Simulation summary

Mg2TaN3 [Cmc21] | r2SCAN | root-mean-square displacement of Mg along one axis at 298 K 0.078 Å | root-mean-square displacement of Ta along one axis at 298 K 0.060 Å | root-mean-square displacement of N along one axis at 298 K 0.076 Å
NaBa4CuO4(CO3)2 [I-42m] | r2SCAN | root-mean-square displacement of Na along one axis at 298 K 0.091 Å | root-mean-square displacement of Ba along one axis at 298 K 0.089 Å | root-mean-square displacement of Cu along one axis at 298 K 0.071 Å | root-mean-square displacement of C along one axis at 298 K 0.097 Å | root-mean-square displacement of O along one axis at 298 K 0.135 Å
6H-perovskite Ba3MgIr2O9 | r2SCAN | root-mean-square displacement of Ba along one axis at 298 K 0.082 Å | root-mean-square displacement of Mg along one axis at 298 K 0.075 Å | root-mean-square displacement of Ir along one axis at 298 K 0.058 Å | root-mean-square displacement of O along one axis at 298 K 0.087 Å
AuCrS2 [R-3m] | r2SCAN | root-mean-square displacement of Au along one axis at 298 K 0.125 Å | root-mean-square displacement of Cr along one axis at 298 K 0.073 Å | root-mean-square displacement of S along one axis at 298 K 0.077 Å
ordered Na1.5Li1.5CrF6 [Ia-3d] | r²SCAN+U | root-mean-square displacement of Na along one axis at 298 K 0.126 Å | root-mean-square displacement of Li along one axis at 298 K 0.115 Å | root-mean-square displacement of Cr along one axis at 298 K 0.085 Å | root-mean-square displacement of F along one axis at 298 K 0.115 Å
monoclinic Y2WO6 | r2SCAN | root-mean-square displacement of Y along one axis at 298 K 0.065 Å | root-mean-square displacement of W along one axis at 298 K 0.054 Å | root-mean-square displacement of O along one axis at 298 K 0.077 Å
Cs2Au2SnS4 [Fddd] | r²SCAN+rVV10 | root-mean-square displacement of Cs along one axis at 298 K 0.167 Å | root-mean-square displacement of Au along one axis at 298 K 0.142 Å | root-mean-square displacement of Sn along one axis at 298 K 0.130 Å | root-mean-square displacement of S along one axis at 298 K 0.146 Å
SCl2 [P212121] | r²SCAN+rVV10 | root-mean-square displacement of S along one axis at 298 K 0.174 Å | root-mean-square displacement of Cl along one axis at 298 K 0.192 Å
ZrCo2Si2 [I4/mmm] | r2SCAN | root-mean-square displacement of Zr along one axis at 298 K 0.064 Å | root-mean-square displacement of Co along one axis at 298 K 0.057 Å | root-mean-square displacement of Si along one axis at 298 K 0.060 Å
La6WO12 [R-3] | r2SCAN | root-mean-square displacement of La along one axis at 298 K 0.072 Å | root-mean-square displacement of W along one axis at 298 K 0.061 Å | root-mean-square displacement of O along one axis at 298 K 0.089 Å
HfVO4 [C2/m] | r²SCAN+U | root-mean-square displacement of Hf along one axis at 298 K 0.063 Å | root-mean-square displacement of V along one axis at 298 K 0.066 Å | root-mean-square displacement of O along one axis at 298 K 0.089 Å
SrCa2CuF8 [P-1] | r2SCAN | root-mean-square displacement of Sr along one axis at 298 K 0.088 Å | root-mean-square displacement of Ca along one axis at 298 K 0.093 Å | root-mean-square displacement of Cu along one axis at 298 K 0.107 Å | root-mean-square displacement of F along one axis at 298 K 0.119 Å
NiSb2F12 [P-1] | r²SCAN+U+rVV10 | root-mean-square displacement of Ni along one axis at 298 K 0.095 Å | root-mean-square displacement of Sb along one axis at 298 K 0.093 Å | root-mean-square displacement of F along one axis at 298 K 0.126 Å
Lu2Mn2O7 [Fd-3m] | r²SCAN+U | root-mean-square displacement of Lu along one axis at 298 K 0.076 Å | root-mean-square displacement of Mn along one axis at 298 K 0.050 Å | root-mean-square displacement of O along one axis at 298 K 0.067 Å
podlesnoite (BaCa2(CO3)2F2) | r2SCAN | root-mean-square displacement of Ba along one axis at 298 K 0.094 Å | root-mean-square displacement of Ca along one axis at 298 K 0.086 Å | root-mean-square displacement of C along one axis at 298 K 0.086 Å | root-mean-square displacement of O along one axis at 298 K 0.104 Å | root-mean-square displacement of F along one axis at 298 K 0.110 Å
In2SiTe [I-42d] | r²SCAN+rVV10 | root-mean-square displacement of In along one axis at 298 K 0.126 Å | root-mean-square displacement of Si along one axis at 298 K 0.116 Å | root-mean-square displacement of Te along one axis at 298 K 0.113 Å
OsO3F2 [P21/c] | r²SCAN+rVV10 | root-mean-square displacement of Os along one axis at 298 K 0.105 Å | root-mean-square displacement of O along one axis at 298 K 0.136 Å | root-mean-square displacement of F along one axis at 298 K 0.131 Å
ZnTiN2 [I-42d] | r2SCAN | root-mean-square displacement of Zn along one axis at 298 K 0.079 Å | root-mean-square displacement of Ti along one axis at 298 K 0.064 Å | root-mean-square displacement of N along one axis at 298 K 0.075 Å
α-Rh2O3 | r2SCAN | root-mean-square displacement of Rh along one axis at 298 K 0.047 Å | root-mean-square displacement of O along one axis at 298 K 0.061 Å
SnSe2 [Fd-3m] | r²SCAN+rVV10 | root-mean-square displacement of Sn along one axis at 298 K 0.103 Å | root-mean-square displacement of Se along one axis at 298 K 0.104 Å
Sr3Ga3Ge2TaO14 [P321] | r2SCAN | root-mean-square displacement of Sr along one axis at 298 K 0.087 Å | root-mean-square displacement of Ga along one axis at 298 K 0.075 Å | root-mean-square displacement of Ge along one axis at 298 K 0.074 Å | root-mean-square displacement of Ta along one axis at 298 K 0.070 Å | root-mean-square displacement of O along one axis at 298 K 0.098 Å
SrCuP2O7 [P21/c] | r2SCAN | root-mean-square displacement of Sr along one axis at 298 K 0.090 Å | root-mean-square displacement of Cu along one axis at 298 K 0.084 Å | root-mean-square displacement of P along one axis at 298 K 0.072 Å | root-mean-square displacement of O along one axis at 298 K 0.095 Å
O3-NaScO2 [R-3m] | r2SCAN | root-mean-square displacement of Na along one axis at 298 K 0.094 Å | root-mean-square displacement of Sc along one axis at 298 K 0.063 Å | root-mean-square displacement of O along one axis at 298 K 0.070 Å
Ba3ZnO4 [R-3c] | r2SCAN | root-mean-square displacement of Ba along one axis at 298 K 0.094 Å | root-mean-square displacement of Zn along one axis at 298 K 0.094 Å | root-mean-square displacement of O along one axis at 298 K 0.112 Å